{"compound": "MnFeB2", "space_group": "Pmc21", "method": "r²SCAN", "modulus of elasticity in shear [GPa]": 176, "elastic modulus [GPa]": 404, "Poisson's ratio σ": 0.15, "D_calc [g/cm3]": 6.61, "bulk modulus (K) [GPa]": 189, "A^U": 0.14}
{"compound": "TiNbO₄", "space_group": "I4₁md", "method": "r2SCAN+U", "modulus of elasticity in shear [GPa]": 93, "elastic modulus [GPa]": 243}